Computed values

| compound | space group | system | functional | surface energy per unit area [J m⁻²] |
|---|---|---|---|---|
| SrSnTeO6 | P312 | (2-1-12) surface | r2SCAN | 1.1 |